DFT results

compound  space group  functional  remark  result
CrSeS  R3m  r²SCAN+rVV10  -  E above hull 120 meV atom⁻¹; cohesion energy 3.88 eV per atom; electronic density of states at the Fermi level N(EF) 0.52 per eV per atom; Sommerfeld parameter γ from the bare DOS at EF 3.69 mJ/(mol K²); theoretical density 4.62 g cm⁻³
Zr2VMo3  R-3m  r²SCAN  -  E above hull 0.0 meV atom⁻¹; cohesion energy 5.63 eV per atom; electronic density of states at the Fermi level N(EF) 0.71 per eV per atom; Sommerfeld parameter γ from the bare DOS at EF 10.02 mJ/(mol K²); theoretical density 8.11 g cm⁻³
Sr5BiNi2O10  I4/mmm  r²SCAN  -  E above hull 49 meV atom⁻¹; cohesion energy 4.92 eV per atom; electronic density of states at the Fermi level N(EF) 0.06 per eV per atom; Sommerfeld parameter γ from the bare DOS at EF 2.7 mJ/(mol K²); theoretical density 6.23 g cm⁻³; heat of formation with spin-orbit effects included -2.177 eV per atom
La6Co2N  C2/m  r²SCAN+rVV10  -  E above hull 95 meV atom⁻¹; cohesion energy 4.76 eV per atom; electronic density of states at the Fermi level N(EF) 0.72 per eV per atom; Sommerfeld parameter γ from the bare DOS at EF 15.30 mJ/(mol K²); theoretical density 6.18 g cm⁻³
Ga2Sn3  R-3c  r²SCAN  -  E above hull 215 meV atom⁻¹; cohesion energy 2.88 eV per atom; electronic density of states at the Fermi level N(EF) 0.54 per eV per atom; Sommerfeld parameter γ from the bare DOS at EF 6.40 mJ/(mol K²); theoretical density 6.66 g cm⁻³; heat of formation with spin-orbit effects included 0.218 eV per atom
NiPd9In2  P4/mmm  r²SCAN  -  E above hull 49 meV atom⁻¹; cohesion energy 4.16 eV per atom; electronic density of states at the Fermi level N(EF) 0.84 per eV per atom; Sommerfeld parameter γ from the bare DOS at EF 23.6 mJ/(mol K²); theoretical density 11.26 g cm⁻³
LaRh3SiB  Cmcm  r²SCAN  -  E above hull 68 meV atom⁻¹; cohesion energy 6.05 eV per atom; electronic density of states at the Fermi level N(EF) 0.24 per eV per atom; Sommerfeld parameter γ from the bare DOS at EF 3.36 mJ/(mol K²); theoretical density 8.09 g cm⁻³
CrPd2Si3  Pmc21  r²SCAN  -  E above hull 90 meV atom⁻¹; cohesion energy 4.67 eV per atom; electronic density of states at the Fermi level N(EF) 0.19 per eV per atom; Sommerfeld parameter γ from the bare DOS at EF 2.70 mJ/(mol K²); theoretical density 7.06 g cm⁻³
Nb2Pt3  Immm  r²SCAN  -  E above hull 21 meV atom⁻¹; cohesion energy 6.71 eV per atom; electronic density of states at the Fermi level N(EF) 0.56 per eV per atom; Sommerfeld parameter γ from the bare DOS at EF 6.60 mJ/(mol K²); theoretical density 15.95 g cm⁻³; heat of formation with spin-orbit effects included -0.710 eV per atom
BaZnGe  P6_3/mmc  r²SCAN  -  E above hull 0.0 meV atom⁻¹; cohesion energy 3.06 eV per atom; electronic density of states at the Fermi level N(EF) 0.17 per eV per atom; Sommerfeld parameter γ from the bare DOS at EF 1.20 mJ/(mol K²); theoretical density 5.52 g cm⁻³
SrNiIrCu  R3m  r²SCAN  -  E above hull 42 meV atom⁻¹; cohesion energy 4.51 eV per atom; electronic density of states at the Fermi level N(EF) 0.43 per eV per atom; Sommerfeld parameter γ from the bare DOS at EF 4.08 mJ/(mol K²); theoretical density 8.56 g cm⁻³; heat of formation with spin-orbit effects included -0.144 eV per atom
Mg3Rh4Si  I4/mmm  r²SCAN  -  E above hull 1 meV atom⁻¹; cohesion energy 4.64 eV per atom; electronic density of states at the Fermi level N(EF) 0.31 per eV per atom; Sommerfeld parameter γ from the bare DOS at EF 5.92 mJ/(mol K²); theoretical density 7.66 g cm⁻³
Ag7In2Ga2  C2/m  r²SCAN  -  E above hull 65 meV atom⁻¹; cohesion energy 2.75 eV per atom; electronic density of states at the Fermi level N(EF) 0.30 per eV per atom; Sommerfeld parameter γ from the bare DOS at EF 7.8 mJ/(mol K²); theoretical density 9.04 g cm⁻³
Ni6In2AlSn3  Pmm2  r²SCAN  -  E above hull 58 meV atom⁻¹; cohesion energy 4.09 eV per atom; electronic density of states at the Fermi level N(EF) 0.50 per eV per atom; Sommerfeld parameter γ from the bare DOS at EF 14.2 mJ/(mol K²); theoretical density 8.13 g cm⁻³; heat of formation with spin-orbit effects included -0.252 eV per atom
TaRhP  Pnma  r²SCAN  -  E above hull 32 meV atom⁻¹; cohesion energy 6.45 eV per atom; electronic density of states at the Fermi level N(EF) 0.56 per eV per atom; Sommerfeld parameter γ from the bare DOS at EF 3.96 mJ/(mol K²); theoretical density 12.39 g cm⁻³; heat of formation with spin-orbit effects included -0.852 eV per atom
MnOCl3  P4_2/mnm  r²SCAN+U+rVV10  -  E above hull 271 meV atom⁻¹; electronic density of states at the Fermi level N(EF) 0.41 per eV per atom; Sommerfeld parameter γ from the bare DOS at EF 4.80 mJ/(mol K²); theoretical density 3.00 g cm⁻³
Hf2InN  R3m  r²SCAN  -  E above hull 15 meV atom⁻¹; cohesion energy 6.10 eV per atom; electronic density of states at the Fermi level N(EF) 0.34 per eV per atom; Sommerfeld parameter γ from the bare DOS at EF 3.20 mJ/(mol K²); theoretical density 12.03 g cm⁻³; heat of formation with spin-orbit effects included -1.124 eV per atom
YRhPd2Ga4  R-3m  r²SCAN  -  E above hull 91 meV atom⁻¹; cohesion energy 4.34 eV per atom; electronic density of states at the Fermi level N(EF) 0.36 per eV per atom; Sommerfeld parameter γ from the bare DOS at EF 6.80 mJ/(mol K²); theoretical density 8.43 g cm⁻³
La3Si4  Immm  r²SCAN  -  E above hull 0.0 meV atom⁻¹; cohesion energy 5.13 eV per atom; electronic density of states at the Fermi level N(EF) 0.53 per eV per atom; Sommerfeld parameter γ from the bare DOS at EF 8.82 mJ/(mol K²); theoretical density 5.23 g cm⁻³
TbReB4  Pbam  r²SCAN  4f levels left out  E above hull 0.0 meV atom⁻¹; electronic density of states at the Fermi level N(EF) 0.25 per eV per atom; Sommerfeld parameter γ from the bare DOS at EF 3.54 mJ/(mol K²); theoretical density 10.34 g cm⁻³; heat of formation with spin-orbit effects included -0.637 eV per atom
Y6Ni2Ru  Immm  r²SCAN  -  E above hull 48 meV atom⁻¹; cohesion energy 4.73 eV per atom; electronic density of states at the Fermi level N(EF) 0.91 per eV per atom; Sommerfeld parameter γ from the bare DOS at EF 19.35 mJ/(mol K²); theoretical density 5.84 g cm⁻³
Y3Mg3RhCuZn  P-6  r²SCAN  -  E above hull 0.0 meV atom⁻¹; cohesion energy 3.55 eV per atom; electronic density of states at the Fermi level N(EF) 0.82 per eV per atom; Sommerfeld parameter γ from the bare DOS at EF 17.46 mJ/(mol K²); theoretical density 4.89 g cm⁻³
Sr2Zn3Al4Ge  P-4m2  r²SCAN  -  E above hull 52 meV atom⁻¹; cohesion energy 2.94 eV per atom; electronic density of states at the Fermi level N(EF) 0.28 per eV per atom; Sommerfeld parameter γ from the bare DOS at EF 6.6 mJ/(mol K²); theoretical density 4.42 g cm⁻³
Ir2MnGa  Fm-3m  r²SCAN  -  E above hull 0.0 meV atom⁻¹; cohesion energy 5.58 eV per atom; electronic density of states at the Fermi level N(EF) 0.43 per eV per atom; Sommerfeld parameter γ from the bare DOS at EF 4.08 mJ/(mol K²); theoretical density 15.25 g cm⁻³; heat of formation with spin-orbit effects included -0.476 eV per atom
MoRh2Pt4  C2/m  r²SCAN  -  E above hull 25 meV atom⁻¹; cohesion energy 5.82 eV per atom; electronic density of states at the Fermi level N(EF) 0.83 per eV per atom; Sommerfeld parameter γ from the bare DOS at EF 13.72 mJ/(mol K²); theoretical density 17.35 g cm⁻³; heat of formation with spin-orbit effects included -0.209 eV per atom
Y2Mg7  Cmcm  r²SCAN  -  E above hull 0.0 meV atom⁻¹; cohesion energy 2.34 eV per atom; electronic density of states at the Fermi level N(EF) 0.59 per eV per atom; Sommerfeld parameter γ from the bare DOS at EF 12.42 mJ/(mol K²); theoretical density 2.58 g cm⁻³
SrPdPt2Ga4  R-3m  r²SCAN  -  E above hull 105 meV atom⁻¹; cohesion energy 4.27 eV per atom; electronic density of states at the Fermi level N(EF) 0.28 per eV per atom; Sommerfeld parameter γ from the bare DOS at EF 5.36 mJ/(mol K²); theoretical density 9.63 g cm⁻³; heat of formation with spin-orbit effects included -0.679 eV per atom
FeRh2Pt5  Fmmm  r²SCAN  -  E above hull 38 meV atom⁻¹; cohesion energy 5.63 eV per atom; electronic density of states at the Fermi level N(EF) 0.99 per eV per atom; Sommerfeld parameter γ from the bare DOS at EF 18.64 mJ/(mol K²); theoretical density 17.47 g cm⁻³; heat of formation with spin-orbit effects included -0.126 eV per atom
CoPd2Pt9  P4/mmm  r²SCAN  -  E above hull 1 meV atom⁻¹; cohesion energy 5.41 eV per atom; electronic density of states at the Fermi level N(EF) 1.31 per eV per atom; Sommerfeld parameter γ from the bare DOS at EF 37.1 mJ/(mol K²); theoretical density 18.77 g cm⁻³; heat of formation with spin-orbit effects included -0.068 eV per atom
CaAg3Te3  R-3  r²SCAN+rVV10  -  E above hull 71 meV atom⁻¹; cohesion energy 3.28 eV per atom; electronic density of states at the Fermi level N(EF) 0.48 per eV per atom; Sommerfeld parameter γ from the bare DOS at EF 7.91 mJ/(mol K²); theoretical density 6.46 g cm⁻³; heat of formation with spin-orbit effects included -0.532 eV per atom
SnAs3Te6  P2_1/m  r²SCAN+rVV10  -  E above hull 30 meV atom⁻¹; cohesion energy 2.80 eV per atom; electronic density of states at the Fermi level N(EF) 0.28 per eV per atom; Sommerfeld parameter γ from the bare DOS at EF 6.7 mJ/(mol K²); theoretical density 6.01 g cm⁻³; heat of formation with spin-orbit effects included -0.030 eV per atom
Zr8Co2IrCu  C222  r²SCAN  -  E above hull 48 meV atom⁻¹; cohesion energy 5.78 eV per atom; electronic density of states at the Fermi level N(EF) 1.01 per eV per atom; Sommerfeld parameter γ from the bare DOS at EF 28.7 mJ/(mol K²); theoretical density 7.97 g cm⁻³; heat of formation with spin-orbit effects included -0.283 eV per atom